First-principles data

We ran DD-RSH-CAM on Hf2GeTiO8 (Cmm2) and found that its calculated band gap is 5.05 eV. We ran r²SCAN on K3CaHP2O8 (C2/m, no. 12) and found that its formation energy is -2.55 eV/atom. We ran r2SCAN+rVV10 on LiTlSm2S4 (Cmcm, no. 63) (remark: 4f levels left out) and found that its energy above hull is 14 meV/atom, its density is 5.46 g/cm³ and its formation energy with spin-orbit coupling is -1.863 eV/atom. When ScZrAuZn (Pmm2) is calculated with r²SCAN, the log moment slope with log volume is 2.47. When Ti2MnAu (P4/mmm) is calculated with r2SCAN + spin-orbit coupling, the orbital moments (spins along c, Ti) is 0.001 μB. We ran GGA-PBEsol on NbVAl2 (I4/mmm, no. 139) and found that its lowest optical phonon at the zone centre (negative if imaginary) is 176.4 cm⁻¹. When Sr2MgAg3 (Fmmm, no. 69) is calculated with r²SCAN, the daylight through a 10 nm film is 44 %, the width of hyperbolic range is 0.00 eV and the mean interband ε2 from 800 to 2500 nm is 18. When Ce7IrBr12 (R-3, no. 148) is calculated with r2SCAN+U, the plasma frequency is 0.38 eV, the rms Fermi velocity is 0.52 ×10⁵ m/s, the resistivity times mean free path is 239 ×10⁻¹⁶ Ω m², the lowest plasma frequency is 0.30 eV, the highest plasma frequency is 0.41 eV and the resistivity times mean free path along best axis is 239 ×10⁻¹⁶ Ω m². When Ti3C (Immm, no. 71) is calculated with r²SCAN, the colour CIELAB (L*) is 75, the colour CIELAB (a*) is 0.00, the colour CIELAB (b*) is 3 and the colour CIELAB (C*) is 3. We ran r²SCAN on CsTlI2 (R3m) and found that its static dielectric constant is 9.4. We ran r²SCAN on CuAu14In (Amm2, no. 38) and found that its volume is 17.4 Å³/atom. When La2Y3Co2 (C2/m, no. 12) is calculated with r²SCAN, the states at the Fermi level is 0.86 per eV per atom. We ran r2SCAN+rVV10 with HSE06 band edges on the cubic Cu3VS4(110)/tetragonal InGaSb2(100) [zincblende (110)] interface and found that its valence offset (film less substrate) is -1.01 eV and its conduction offset (film less substrate) is 0.88 eV. We ran r2SCAN+U on MgCoGaO4 (P4122) (at 300 K) and found that its frequency below which heat is carried in 100 nm grains (50%) is 135 cm-1 and its frequency below which heat is carried in 100 nm grains (90%) is 279 cm-1. We ran HSE on CePtSb (F-43m, no. 216) and found that its calculated band gap is 0.90 eV. We ran r²SCAN on Nd4Si2O7Se3 (I4_1/amd, no. 141) and found that its electron density of states mass is 4.0 m_e, its effective density of conduction states at 300 K is 2e+20 per cm³, its distance to the next conduction band is 0.00 eV, its hole mass is 1.1 m_e, its hole density of states mass is 1.0 m_e and its effective density of valence states at 300 K is 2.6e+19 per cm³.